Pd₃In (R-3m, no. 166) | LDA | unit cell volume (hexagonal axes, Z = 3): 183.1 Å³ | volume per atom: 15.26 Å³
LaP₂ (Pnma, no. 62) | r2SCAN | unit cell volume (Z = 4): 272.3 Å³
PdCuSe₄ (P2/m, no. 10) | HSE06 | unit cell volume: 132.3 Å³ | number of atoms in the cell: 6
CaMg₂CdO₄ (Cmmm, no. 65) | MACE-MPA-0 (machine-learned potential) | unit cell volume: 192.5 Å³ | number of formula units Z: 2